[LDA] HgPbSSe [#156]: cell volume V (4 atoms) = 124.6 Å³
[MACE-MPA-0 (machine-learned potential)] Al₇Ti₃ [#12]: unit cell volume = 314.1 Å³, number of formula units Z = 2